First-principles data

At the GGA-PBE level, tetragonal Nb8Mn2Cu5 in P42/mnm shows a volume of the conventional unit cell (Z = 2) of 470.7 Å³.

According to r²SCAN, hcp Zn in P63/mmc has a volume of the conventional unit cell of 29.28 Å³ and a number of atoms in the cell of 2.

At the GGA-PBEsol level, hexagonal CdS shows a volume of the conventional unit cell (Z = 2) of 99.27 Å³.

At the LDA level, orthorhombic SiO2 in C2221 shows a volume of the conventional unit cell (Z = 8) of 353.8 Å³.

According to GGA-PBEsol, monoclinic SbGaAs2 in Cm has a volume of the conventional unit cell (Z = 6) of 605.3 Å³.

According to GAM, Sn4PbGeSi2 in I-4 has a volume of the conventional unit cell (Z = 2) of 514.7 Å³.

At the r²SCAN level, Ag2BeSiTe4 in I-4 shows a volume of the conventional unit cell of 449.1 Å³ and a number of formula units Z of 2.

At the r²SCAN level, EuMnO3 in Pnma shows a volume of the conventional unit cell (Z = 4) of 224.8 Å³.

At the r2SCAN+rVV10 level, chalcopyrite CuAlTe2 shows a volume of the conventional unit cell (Z = 4) of 432.3 Å³.

According to Tersoff (force field), diamond cubic Si in Fd-3m has a volume of the conventional unit cell of 160.3 Å³ and a number of atoms in the cell of 8.

According to r²SCAN, K2CeCu2S4 in C2/m has a volume of the conventional unit cell of 404.8 Å³ and a number of atoms in the cell of 18.

According to LDA, tetragonal MgI2 in P42/nmc has a volume of the conventional unit cell (Z = 2) of 226.1 Å³ and a volume per atom of 37.68 Å³.

According to r2SCAN+rVV10, monoclinic FePS3 in C2/m (remark: not the ground state) has a volume of the conventional unit cell (Z = 4) of 386.4 Å³.

According to PET-MAD-S 1.6 (machine-learned potential), tetragonal TaSbO5 in I4mm has a volume of the conventional unit cell of 256.2 Å³, a number of atoms in the cell of 14 and a volume per atom of 18.30 Å³.

According to r2SCAN+rVV10, BaCaCl8 in P-1 has a volume of the conventional unit cell of 285.3 Å³, a number of formula units Z of 1 and a volume per atom of 28.53 Å³.

At the PET-OMAD-S (machine-learned potential) level, CaZn5 in P6/mmm shows a volume of the conventional unit cell (Z = 1) of 100.2 Å³ and a volume per atom of 16.69 Å³.

At the r²SCAN level, tetragonal V2B in I4/mcm shows a volume of the conventional unit cell of 124.8 Å³ and a number of atoms in the cell of 12.

At the LDA level, BN in P-6m2 shows a volume of the conventional unit cell (Z = 2) of 34.41 Å³.

According to MACE-MPA-0 (machine-learned potential), Ag2SnWS6 in R3 has a volume of the conventional unit cell (hexagonal axes) of 638.5 Å³ and a number of formula units Z of 3.

According to WC, tetragonal Cd2GeSiAs4 in I-4 has a volume of the conventional unit cell of 392.3 Å³ and a number of atoms in the cell of 16.

At the r²SCAN level, SnGeSb in P-3m1 shows a volume of the conventional unit cell of 210.0 Å³, a number of formula units Z of 2 and a volume per atom of 35.00 Å³.

According to r²SCAN, orthorhombic Y2Si3 in Pnma has a volume of the conventional unit cell of 426.2 Å³ and a number of formula units Z of 4.

At the HSE level, tetragonal TiWO5 in P4/nmm shows a volume of the conventional unit cell (14 atoms) of 195.2 Å³.

At the MACE-MPA-0 (machine-learned potential) level, hexagonal AuF3 in P6322 shows a volume of the conventional unit cell of 125.7 Å³, a number of formula units Z of 2 and a volume per atom of 15.71 Å³.